formula  symmetry  theory  adsorption energy of Cl by HSE06 [eV]
(010)-oriented Cu6ZnAl3 surface  P2_1/m, #11  the study of adsorption in HSE06 (starting from r2SCAN's structures)  -0.903